With HSE06+D3, we obtain for Bi2SnSe4 in R-3m a volume of the unit cell (hexagonal axes) of 566.6 Å³, a number of formula units Z of 3 and a volume per atom of 26.98 Å³.

With PET-OMat-S (machine-learned potential), we obtain for MgZnIn4O8 in F-43m, #216 a volume of the unit cell of 742.3 Å³, a number of formula units Z of 4 and a volume per atom of 13.26 Å³.

With r²SCAN, we obtain for Mo3NiB3 in Cmcm, #63 a volume of the unit cell of 286.7 Å³, a number of formula units Z of 4 and a volume per atom of 10.24 Å³.

Calculations on NaTbSe2 in R-3m, #166 with r²SCAN yield a volume of the unit cell (hexagonal axes, 12 atoms) of 307.9 Å³.

With r2SCAN+rVV10, we obtain for LaSc4Au5 in P4/mmm, #123 a volume of the unit cell of 203.1 Å³, a number of formula units Z of 1 and a volume per atom of 20.31 Å³.

With GGA-PBE, we obtain for RuCu2 in I4/mmm, #139 a volume of the unit cell (Z = 2) of 76.30 Å³.

Calculations on Ba5SrS2Se4 in C2/m with GGA-PBEsol yield a volume of the unit cell of 793.3 Å³ and a number of atoms in the cell of 24.

With GGA-PBEsol, we obtain for TaAlCo3Cu in R3m, #160 a volume of the unit cell (hexagonal axes, Z = 3) of 218.7 Å³.

With r2SCAN+U, we obtain for ordered Mg0.5Zn0.5Fe2O4 in R3m, #160 a volume of the unit cell (hexagonal axes, 42 atoms) of 446.5 Å³.

Calculations on Ga2AlSbAs2 in C222, #21 with HISS yield a volume of the unit cell (24 atoms) of 477.8 Å³ and a volume per atom of 19.91 Å³.

With HSE06+D3, we obtain for NaPbIF2 in I4mm a volume of the unit cell of 211.1 Å³ and a number of atoms in the cell of 10.

With LDA, we obtain for Nb4N4S3O in P1 a volume of the unit cell of 156.7 Å³ and a number of atoms in the cell of 12.

Calculations on MgSr2PdO5 in Immm with PET-MAD-S 1.6 (machine-learned potential) yield a volume of the unit cell (18 atoms) of 252.9 Å³.

With MACE-MPA-0 (machine-learned potential), we obtain for Hf3NbC2N2 in P4mm a volume of the unit cell (8 atoms) of 95.12 Å³.

Calculations on CrFe4Pt in F-43m with GGA-PBEsol (remark: doubtful) yield a volume of the unit cell (24 atoms) of 282.0 Å³.

With GGA-PBEsol, we obtain for WIr in P4/mmm, #123 a volume of the unit cell (Z = 1) of 29.44 Å³.